CsScSn2S6 in P-31m
functional: PBE
density: 3.19 g/cm³
energy above competing phases: -25 meV/atom
cohesive energy: 3.93 eV/atom